Calculated properties

Calculations on Cs₂PbZn₂S₄ (C2/m) with DFT (r2SCAN) yield a volume of the conventional unit cell of 502.0 Å³ and a number of atoms in the cell of 18.
With hybrid DFT (HSE06), we obtain for SnO(SO₄) (P2₁2₁2₁) a cell volume V (Z = 4) of 387.2 Å³ and a volume per atom of 13.83 Å³.
Calculations on SrCd (Pm3̄m) with DFT (r2SCAN) yield a unit cell volume (Z = 1) of 65.88 Å³.
Calculations on Ca4GeTe5 (I4) with hybrid DFT (HSE06) yield a cell volume (20 atoms) of 634.6 Å³.
Calculations on Bi₂Te₃ (R3̄m) with GFN1-xTB (tight binding) yield a unit-cell volume (hexagonal axes) of 454.3 Å³, a number of atoms in the cell of 15 and a volume per atom of 30.29 Å³.
Calculations on Ir₃Mg₄ (R3̄m) with DFT (LDA) yield a unit cell volume (hexagonal axes) of 332.7 Å³ and a number of atoms in the cell of 21.
With r2SCAN+D3(BJ), we obtain for HfSn₃S₅Te₃ (P3m1) a unit cell volume of 314.1 Å³ and a number of atoms in the cell of 12.
Calculations on GeSiO₄ (Cmmm) with DFT (r2SCAN) yield a cell volume of 102.3 Å³, a number of formula units Z of 2 and a volume per atom of 8.528 Å³.
Calculations on Zr₂TiCo₂Si₃ (Cmc2₁) with DFT-PBEsol yield a volume of the conventional unit cell (Z = 4) of 465.3 Å³.
With DFT-PBEsol, we obtain for GdB₁₂ (Fm3̄m) a cell volume V of 417.5 Å³ and a number of formula units Z of 4.
Calculations on V5Co8 (R-3m) with DFT (r2SCAN) yield a volume of the unit cell (hexagonal axes, 39 atoms) of 464.1 Å³ and a volume per atom of 11.90 Å³.
Calculations on CaCu₂O₃ (Pmmn) with r2SCAN+U+rVV10 yield a volume of the unit cell of 140.5 Å³ and a number of atoms in the cell of 12.
With TM, we obtain for Cs₂YLuS₄ (P3̄m1) a volume of the unit cell of 222.9 Å³ and a number of formula units Z of 1.
With PET-OMat-S (machine-learned potential), we obtain for TiNb2Al9 (C2/m) a unit cell volume of 383.5 Å³ and a number of formula units Z of 2.
With r2SCAN+rVV10, we obtain for Ba₂Sb (P6₃/mmc) a volume of the conventional unit cell (6 atoms) of 232.4 Å³ and a volume per atom of 38.74 Å³.
Calculations on TaTi₄Al₅ (P4/mmm) with SevenNet-0 (machine-learned potential) yield a cell volume V of 163.6 Å³, a number of formula units Z of 1 and a volume per atom of 16.36 Å³.
Calculations on SnGeSc4S8 (R3m) with PET-MAD-S 1.6 (machine-learned potential) yield a unit cell volume (hexagonal axes, 42 atoms) of 976.3 Å³.
With rev-vdW-DF2, we obtain for delta-AlO(OH) (Pmn2₁) a conventional cell volume (8 atoms) of 57.28 Å³.
Calculations on Fe₈Ag (I4/mmm) with SevenNet-l3i5 (machine-learned potential) yield a cell volume (18 atoms) of 215.6 Å³ and a volume per atom of 11.98 Å³.
With DFT (r2SCAN), we obtain for ZnGa₂SnAs₄ (I4̄2m) a volume of the unit cell of 383.8 Å³, a number of atoms in the cell of 16 and a volume per atom of 23.99 Å³.
With optPBE-vdW, we obtain for Ti₄CuInN₂ (P6̄m2) a cell volume V of 109.5 Å³ and a number of atoms in the cell of 8.
With MACE-MPA-0 (machine-learned potential), we obtain for Sr₂WO₅ (C2/c) a unit cell volume of 488.6 Å³, a number of atoms in the cell of 32 and a volume per atom of 15.27 Å³.
With DFT-PBEsol, we obtain for Ta₃W₂Co (P4/mmm) a unit cell volume (Z = 1) of 94.20 Å³ and a volume per atom of 15.70 Å³.
With DFT (r2SCAN), we obtain for Ag3OsCl2F6 (C2/m) a cell volume (Z = 2) of 426.7 Å³.
Calculations on MnV₂O₃ (Cmcm) with DFT (r2SCAN) yield a unit-cell volume of 240.5 Å³, a number of formula units Z of 4 and a volume per atom of 10.02 Å³.
With DFT (r2SCAN), we obtain for BaReO4 (I41/a) a unit cell volume (24 atoms) of 407.8 Å³.
With DFT (r2SCAN), we obtain for TiTaMoRu (P4mm) a volume of the unit cell (4 atoms) of 62.56 Å³.
Calculations on KPdCrF6 (P-31c) with r2SCAN+U yield a volume of the conventional unit cell (18 atoms) of 291.1 Å³ and a volume per atom of 16.17 Å³.
Calculations on Ta₃NbP₄ (Imm2) with DFT (r2SCAN) yield a volume of the unit cell of 253.5 Å³ and a number of formula units Z of 2.
With DFT-PBEsol, we obtain for Hg₄SSe₂Te (P4̄m2) a unit-cell volume of 234.1 Å³, a number of formula units Z of 1 and a volume per atom of 29.26 Å³.
Calculations on NaFe₃(CO₃)₄ (R32) with r2SCAN+U yield a unit cell volume (hexagonal axes, Z = 3) of 618.6 Å³.
With MACE-MPA-0 (machine-learned potential), we obtain for Cu₃NiAl₄ (Im3̄m) a unit-cell volume (16 atoms) of 204.2 Å³.